DFT results

| Crystal | Case | Method | Remark | Standard deviation over sites of the +2/+1 transition level above the valence band edge [eV] | Standard deviation over sites of the +1/0 transition level above the valence band edge [eV] | Standard deviation over sites of the 0/-1 transition level above the valence band edge [eV] | Standard deviation over sites of the +2/0 transition level above the valence band edge [eV] |
|---|---|---|---|---|---|---|---|
| a-LaHfO (atomic ratio La:Hf:O = 18.2:18.2:63.6) | S atom occupying an O site | DFT-HSE06 | this method failed its lab check; a learned potential made the glass | 0.42 | 0.42 | 0.28 | 0.37 |